Simulation summary

* CuAg4I5 (C2/m, No. 12): r²SCAN+rVV10, harmonic r²SCAN maximum phonon frequency ω_max 149 1/cm, S_vib(298 K, r2SCAN) 533 J/(mol K), frequency of the most unstable phonon mode from r2SCAN (negative, or 0 if all modes are stable) 0 1/cm, RMS displacement of Ag along one axis at 0 K (r2SCAN) 0.0558 Å, centroid of the Ag-projected phonon DOS calculated with r2SCAN 71 1/cm, r²SCAN average force constant of silver 40 N/m